Computed values

Ni-W-N glass (36 at.% W and 12 at.% N, balance Ni) was studied in r²SCAN (remark: a learned potential made the glass), where its harmonic heat capacity (500 K) equals 0.243 J/(g K) and its harmonic heat capacity (600 K) equals 0.246 J/(g K).
Si₀.₃₂₃B₀.₄₅₂C₀.₂₂₆:H glass (7 at.% H, ρ = 2.500 g/cm³) was studied in r²SCAN+rVV10 (remark: a learned potential made the glass), where its harmonic heat capacity (100 K) equals 0.211 J/(g K), its harmonic heat capacity (150 K) equals 0.410 J/(g K), its harmonic heat capacity (200 K) equals 0.600 J/(g K), its harmonic heat capacity (250 K) equals 0.766 J/(g K), its harmonic heat capacity (300 K) equals 0.904 J/(g K) and its harmonic heat capacity (400 K) equals 1.11 J/(g K).